## Li₄TiGeO₆ (space group C2/m)
r2SCAN results
net spin moment: 0.00 Bohr magnetons per atom

## lanthanum copper oxytelluride (space group P4/nmm)
r2SCAN results
net spin moment: 0.00 Bohr magnetons per atom

## InPb2Sn (space group P4/mmm)
r2SCAN results
net spin moment: 0.00 Bohr magnetons per atom

## NiV₅Se₈ (space group P2₁/m)
PBEsol results
net spin moment: 0.00 Bohr magnetons per atom

## BiMnRuO₆ (space group P312)
r2SCAN results
net spin moment: 0.00 Bohr magnetons per atom

## CaY₃H₄ (space group R-3m)
PBE results
net spin moment: 0.07 Bohr magnetons per atom

## Cs₅V₃F₁₁ (space group C2/m)
r2SCAN+U results
net spin moment: 0.00 Bohr magnetons per atom

## indium triphosphide (space group R-3m)
r2SCAN+rVV10 results
net spin moment: 0.00 Bohr magnetons per atom

## BeB7 (space group C2/m)
r2SCAN+rVV10 results
net spin moment: 0.00 Bohr magnetons per atom

## UB₈ (space group R-3m)
PBE results
net spin moment: 0.00 Bohr magnetons per atom

## Na2Ti5O11 (space group C2/m)
r2SCAN results
net spin moment: 0.00 Bohr magnetons per atom

## CuNiTe₂O₈ (space group P2₁/c)
HSE06 results
net spin moment: 0.00 Bohr magnetons per atom